Computed values

Co [Fm-3m, no. 225] by MACE-MPA-0 (machine-learned potential) => unit cell volume (4 atoms) 43.60 Å³
Ti3Os5Ge2 [R-3m] by r²SCAN => unit cell volume (hexagonal axes, Z = 3) 425.7 Å³
Ti3Nb3Al2C4 [P-3m1, no. 164] by TM => volume of the conventional unit cell 155.4 Å³, number of formula units Z 1, volume per atom 12.95 Å³
YAu4Zn2Al [R-3m] by r²SCAN => cell volume V (hexagonal axes) 433.7 Å³, number of formula units Z 3
Ru2CuAl [Pmmm] by AM05 => volume of the unit cell 51.20 Å³, number of atoms in the cell 4, volume per atom 12.80 Å³
Cd2Zn6S6TeSe [Pm] by PBEsol => unit cell volume 352.4 Å³, number of formula units Z 1
SiSn [Fm-3m, no. 225] by GFN1-xTB (tight binding) => volume of the conventional unit cell 157.1 Å³, number of formula units Z 4
AlCo3Ge2 [P6/mmm, no. 191] by r²SCAN => unit cell volume 80.92 Å³, number of formula units Z 1, volume per atom 13.49 Å³
LiGe2H3O5 [P1, no. 1] by PBEsol => cell volume V (11 atoms) 138.2 Å³
MoC [P63mc, no. 186] by PBE => unit-cell volume (Z = 4) 96.56 Å³
Si5GeP8 [Pm] by SevenNet-0 (machine-learned potential) => unit cell volume 297.5 Å³, number of formula units Z 1
AgCd5 [I4/mcm, no. 140] by PBEsol => volume of the conventional unit cell (Z = 4) 509.7 Å³
hexagonal YSi2 by r²SCAN => conventional cell volume 57.39 Å³, number of formula units Z 1
TaZnGa2 [P4/mmm, no. 123] by PBEsol => unit cell volume (4 atoms) 60.44 Å³
BiInF6 [R-3, no. 148] by PET-MAD-S 1.6 (machine-learned potential) (remark: doubtful: it relaxed to a cell whose proportions differ from the given one's by over 8%) => volume of the unit cell (hexagonal axes) 391.2 Å³, number of atoms in the cell 24
Cu4NiCd [P4/mmm, no. 123] by MACE-MPA-0 (machine-learned potential) (remark: doubtful: it relaxed to a cell whose proportions differ from the given one's by over 8%) => unit cell volume (6 atoms) 79.68 Å³
In2BiAs [P-4m2, no. 115] by r2SCAN+rVV10 => volume of the conventional unit cell (Z = 1) 130.9 Å³
GdMgAu [P-62m, no. 189] by r²SCAN => unit cell volume 207.6 Å³, number of atoms in the cell 9, volume per atom 23.07 Å³
AuF3 [R-3m] by HSE06 => cell volume (hexagonal axes, Z = 3) 212.9 Å³
Li2BeF4 [Fd-3m, no. 227] by r2SCAN+rVV10 => volume of the unit cell (56 atoms) 455.3 Å³
TiPd2Zn [P4/mmm, no. 123] by RPBE => cell volume V 62.81 Å³, number of formula units Z 1
Na2CdSnTe4 [I-4, no. 82] by r²SCAN => cell volume V (16 atoms) 614.0 Å³, volume per atom 38.37 Å³
Mg3Cd5O8 [R-3m, no. 166] by r²SCAN => unit-cell volume (hexagonal axes) 562.6 Å³, number of formula units Z 3
CaPtGaAl2 [I4mm] by WC => unit cell volume (10 atoms) 191.9 Å³